Formula & Symmetry & System & Functional & Remark & Result \\
\hline
HgSc5Cr5F30 & I-4 & - & r2SCAN+U & - & G-modulus 47 GPa; Young modulus 122 GPa \\
Zr2Ti6CrMn6Fe9 & R-3m & - & r2SCAN & - & volume per atom 14 Å³/atom \\
MgZrRh & Pnma & Pd substituting for Rh, 1 in 8 & HSE06 & - & ΔE_sub 0.2 eV \\
Ti3O5F & P-1 & - & r2SCAN+U and HSE06 & - & static relative permittivity 43 \\
Li3Al2 & R-3m & - & HSE06 & - & volume per atom 16 Å³/atom \\
La3YFe4O12 & Pm & - & r2SCAN+U & - & single-crystal elastic constant C46 -3.0 GPa \\
3R-WS2 & R3m & p-type transport & r2SCAN + SOC & The undoped crystal's own electrons and holes change the coefficient by 10 μV/K or more up to 10¹⁸ per cm³ at 900 K, and the second set's often at heavier doping and lower temperature too. Those values hang on the gap, and on giving electrons and holes the same relaxation time. r2SCAN usually makes a gap too narrow. HSE06 gives these bands a gap of 1.45 eV & maximum S²σ/τ at 300 K for abs(S) ≥ 100 μV/K 3.4 ×10¹⁰ W/(m K² s); maximum S²σ/τ at 600 K for abs(S) ≥ 100 μV/K 9.6 ×10¹⁰ W/(m K² s); maximum S²σ/τ at 900 K for abs(S) ≥ 100 μV/K 22 ×10¹⁰ W/(m K² s) \\
gallium indium oxide glass (Ga0.94In0.06O1.5) & - & - & r2SCAN & a learned potential made the glass & static relative permittivity ε_r 10.902 \\
Y3Rh3Ga & Cmcm & - & r2SCAN & - & heat of formation -0.9 eV/atom \\
PdAsTe & P213 & - & r2SCAN & - & average Bader volume of Pd 18.0 Å3; average Bader volume of As 20.4 Å3; average Bader volume of Te 26.2 Å3 \\
YVO4(001) surface & Cmcm & terminated by half a layer of Y over O & r2SCAN & - & mean of the two principal surface stresses (tension positive) -0.3 N/m \\
Cs8Ta6O19 & I4/m & - & r2SCAN + SOC & - & valence-band spin splitting 0.00 meV; linear-in-k valence-band spin-splitting parameter 0.00 eV Å; energy separation of the spin-split conduction bands 0.00 meV; conduction-band spin-splitting constant α 0.00 eV Å \\